{"compound": "monoclinic Au₄Sn₂Bi₃", "space_group": "C2/m, monoclinic", "method": "r2SCAN+rVV10", "energy above the hull (EAH) [meV/atom]": 46, "cohesive energy per atom [eV/atom]": 3.33, "D(EF) [per eV per atom]": 0.44, "unrenormalized Sommerfeld coefficient γ0 [mJ/(mol K²)]": 9.45, "ρ [g/cc]": 12.36, "E_form (SOC) [eV/atom]": -0.007}